Simulation summary

According to HSE, ZrMo$_2$O$_8$ (Pmn2$_1$) has a net magnetic moment of 0.00 μB per formula unit. At the r²SCAN+U level, CePO$_4$ (Cmcm) (remark: the magnetic order is undecided) shows a net magnetic moment of 1.00 μB per formula unit. According to r²SCAN+SOC, DyVO$_4$ (I4$_1$/a) (remark: other calculations of this phase find no net moment) has a net magnetic moment of 4.96 μB per formula unit. According to HSE, VPt$_2$Al (Fm$\bar{3}$m) (remark: another spin order may be lower) has a net magnetic moment of 2.27 μB per formula unit. According to r²SCAN, Ca$_2$Rh$_2$Sn (P4/mbm) has a net magnetic moment of 0.00 μB per formula unit. According to r²SCAN, alpha-Sr$_2$VO$_4$ (I4/mmm) (remark: other calculations of this phase find no net moment) has a net magnetic moment of 1.00 μB per formula unit. At the r²SCAN level, MgAu4Zn3 (R-3m) shows a net magnetic moment of 0.00 μB per formula unit. At the BEEF-vdW level, GdPdSn (P$\bar{6}$2m) (remark: other calculations of this phase find no net moment) shows a net magnetic moment of 7.11 μB per formula unit.